compound & space group & functional & result \\
\hline
pyrochlore Y2Ti2O7 & Fd-3m & revTPSS & cell volume (88 atoms) 1036 Å³; volume per atom 11.77 Å³ \\
Cs$_2$Cr$_3$S$_4$ & Cm & DFT (r2SCAN) & cell volume 493.0 Å³; number of formula units Z 2 \\
Hf$_2$Ni$_3$Si$_4$ & P$\bar{3}$m1 & DFT (PBEsol) & cell volume 134.8 Å³; number of atoms in the cell 9 \\
ordered Sn$_{0.75}$Si$_{0.25}$O$_2$ & Immm & rigid-ion Morse (force field) & cell volume (24 atoms) 265.4 Å³ \\
HfWMn$_4$ & P$\bar{3}$m1 & BLYP & cell volume 163.5 Å³; number of atoms in the cell 12; volume per atom 13.62 Å³ \\
La$_2$Zn$_6$Ge$_3$ & P$\bar{6}$2m & vdW-DF2 & cell volume (Z = 1) 236.6 Å³ \\
pyrophanite (MnTiO3) & R-3 & DFT (r2SCAN) & cell volume (hexagonal axes) 322.3 Å³; number of formula units Z 6 \\
ZrGeSi$_4$N$_8$ & Pm & revPBE & cell volume (Z = 1) 171.9 Å³ \\
RuCo$_2$Ni & P$\bar{6}$m2 & DFT (r2SCAN) & cell volume (4 atoms) 46.49 Å³ \\
ZrSi$_3$O$_8$ & Cmmm & rigid-ion Morse (force field) & cell volume 226.0 Å³; number of formula units Z 2; volume per atom 9.418 Å³ \\
Cd2HgZn2S5 & Cm & hybrid DFT (HSE06) & cell volume 463.8 Å³; number of formula units Z 2 \\
ZrTi$_3$S$_2$O$_6$ & C2/m & DFT (PBEsol) & cell volume 305.0 Å³; number of formula units Z 2; volume per atom 12.71 Å³ \\
InIrSe$_3$ & R$\bar{3}$ & r²SCAN+rVV10 & cell volume (hexagonal axes) 732.0 Å³; number of formula units Z 6 \\
Ba$_5$CrN$_5$ & C2/m & r²SCAN+rVV10 & cell volume 1074 Å³; number of atoms in the cell 44; volume per atom 24.41 Å³ \\
In$_2$Ga$_3$AlSb$_6$ & P3m1 & DFT (PBE) & cell volume 384.6 Å³; number of atoms in the cell 12; volume per atom 32.05 Å³ \\
Zr$_4$ON & C2/c & DFT (r2SCAN) & cell volume 386.6 Å³; number of atoms in the cell 24 \\